Calculated properties

Q: What does r²SCAN+rVV10 give for the R32 Ni$_3$S$_2$(10$\bar{1}$1)/P$\bar{3}$m1 PtTe$_2$(0001) interface?
A: The work of separation is 0.75 J/m², the shortest distance across is 2.48 Å and the contact potential is 0.16 eV.

Q: What does AM05 give for a neutral Al self-interstitial in ordered AlAs$_{0.75}$Sb$_{0.25}$ (P3m1, No. 156) (64 atoms per supercell, pure elements as reference) (remark: doubtful: it includes the strain energy of another functional's geometry)?
A: The defect formation energy is 2.32 eV.

Task: estimate the r²SCAN+rVV10 result for Li$_2$AgAsSe$_4$ (I$\bar{4}$, No. 82).
Answer: electron density of states mass 1.8 m_e, effective density of conduction states at 300 K 6e+19 per cm³, distance to the next conduction band 2.05 eV, hole mass 1.3 m_e, hole density of states mass 3.3 m_e and effective density of valence states at 300 K 1.5e+20 per cm³

Q: What does r²SCAN with HSE06 band edges give for AlSb(001) with a ScSi overlayer (remark: this method failed a lab check: a barrier's change between two contacts on one III–V crystal; this method failed a lab check: a barrier's change between two nitrides or other such compounds on Si or Ge)?
A: The electron barrier is 0.73 eV and the hole barrier is 0.84 eV.

Task: estimate the G0W0+BSE result for SrCF (C2/m, No. 12) ((001) biaxial strain, ε = -4.5%).
Answer: binding energy of the lowest direct exciton 1.482 eV, energy of the lowest bright exciton 5.722 eV and refractive index at 589 nm with excitons 1.698

Task: estimate the r²SCAN+U result for Co$_3$Sb(PO$_4$)$_4$ (Pm, No. 6).
Answer: elastic constant (C11) 126 GPa, elastic constant (C12) 13.7 GPa, elastic constant (C13) 35.3 GPa, elastic constant (C22) 144 GPa, elastic constant (C23) 9.6 GPa and elastic constant (C33) 127 GPa

Q: What does r²SCAN+rVV10 shifted to the HSE06 gap give for SbPO$_4$ (P2$_1$/m, No. 11)?
A: The onset of direct absorption at 1 per μm is 5.83 eV, the computed onset above band gap is 0.36 eV, the onset of direct absorption at 10 per μm is 5.94 eV, the direct absorption at 589 nm is 0.00 per μm and the efficiency of an ideal solar cell 0.5 μm thick by direct absorption is 0.0 %.

Q: What does hybrid DFT (HSE06) give for F on O's site next to a vacancy of Sc in cubic Sc2O3 (Ia-3) (remark: shallow levels aren't counted)?
A: The lowest stable charge is -2 e.

Q: What does DFT (r2SCAN) give for Ti$_2$CN (P4/mmm, No. 123)?
A: The highest phonon frequency is 735 cm-1, the mean phonon frequency is 424 cm-1, the Debye temperature of the mean phonon frequency is 813 K, the widest phonon gap is 54 cm-1, the zero point energy is 78.8 meV/atom and the isochoric specific heat at 298 K is 0.578 J/(g K).

Task: estimate the hybrid DFT (HSE06) result for H$_{\mathrm{i}}$ migration in LaAlO$_3$ (rhombohedral, 1+ charge state) (remark: this method missed its lab check).
Answer: migration barrier (in all three dimensions) 0.21 eV

Q: What does DFT (r2SCAN) give for BaAu3Sn4 (P4/mmm)?
A: The states at Fermi level with spin-orbit coupling is 0.34 per eV per atom.

Task: estimate the DFT (r2SCAN) result for SrScO (P2/m, No. 10).
Answer: largest atomic moment 0.12 μB, magnetisation 0.00 T, size of the spin polarisation at Fermi level 0.00 % and lead of parallel spins over the best other order -36 meV per magnetic atom